First-principles data

ScC (Pnma), dilute Si solute / r2SCAN meta-GGA / C-site substitutional solution enthalpy of Si 1.20 eV / ΔH_sol(Si on C site) at saturation 2.11 eV / volume change per Si atom substituting for C 13.6 Å3